r2SCAN+U predicts that NiPbK$_2$F$_6$ (space group Pmmn) has a mean Bader charge (K) of 0.90 e, a mean Bader charge (Pb) of 1.59 e, a mean Bader charge (Ni) of 1.48 e and a mean Bader charge (F) of -0.81 e.